With DFT (r2SCAN), we obtain for rhombohedral intermetallic CaAg9Bi2 (R-3m) a density of states at the Fermi level of 0.32 per eV per atom.